DFT results

Ni₈YLaGe₂ (No. 71) | HSE12 | unit-cell volume 337.8 Å³ | number of atoms in the cell 24
PbKClF₂ (No. 63) | r2SCAN+rVV10 | cell volume (Z = 4) 414.0 Å³ | volume per atom 20.70 Å³
Au₇InO₄ (No. 12) | DFT (PBEsol) | unit cell volume 432.2 Å³ | number of formula units Z 2
BeSiAs₂ (No. 31) | rSCAN | unit-cell volume 152.2 Å³ | number of atoms in the cell 8 | volume per atom 19.02 Å³